Within PBEsol, Mg4IrPtAl2 [P-6m2] (at 6 gigapascals) is found to have a cell volume per atom of 16.5 Å³ per atom.

K2TlPaSe4 [P2/m] was studied in r2SCAN+rVV10, where its single-crystal elastic constant C44 equals 24.0 GPa, its single-crystal elastic constant C55 equals 15.0 GPa, its single-crystal elastic constant C66 equals 17.4 GPa, its single-crystal elastic constant C15 equals -1.7 GPa, its single-crystal elastic constant C25 equals 6.8 GPa and its single-crystal elastic constant C35 equals -4.0 GPa.